We ran r²SCAN+SOC on PbSi$_4$C (space group No. 44) and found that its unit cell volume is 230.2 Å³, its number of atoms in the cell is 12 and its volume per atom is 19.19 Å³.
When NiAl$_4$ (space group No. 166) is calculated with DFT (LDA), the volume of the conventional unit cell (hexagonal axes, 15 atoms) is 214.4 Å³.
When Sc$_4$Pt$_3$ (space group No. 166) is calculated with DFT-PBEsol, the cell volume V (hexagonal axes, 21 atoms) is 399.6 Å³.
We ran DFT-PBEsol on ZrTiSi (space group P4/nmm) and found that its volume of the conventional unit cell is 102.9 Å³, its number of formula units Z is 2 and its volume per atom is 17.15 Å³.